SevenNet-0 (machine-learned potential) run on CdZn4S4Se (space group I-4m2) finished: cell volume (20 atoms) = 440.5 Å³
PET-OMat-S+D3(BJ) (machine-learned potential) run on KBSi2O6 (space group P212121) finished: volume of the unit cell (Z = 4) = 493.6 Å³
r²SCAN run on Ga2V (space group Fddd) finished: volume of the conventional unit cell = 813.8 Å³, number of atoms in the cell = 48
r2SCAN+rVV10 run on germanium diselenide (GeSe2) (space group Fd-3m) finished: volume of the conventional unit cell (48 atoms) = 1085 Å³